DFT results

At the PBEsol level, intermetallic Ti2TaRu3 (space group #123) (remark: doubtful) shows a DOS within ~0.2 eV of E_F of 0.528 states/eV per atom.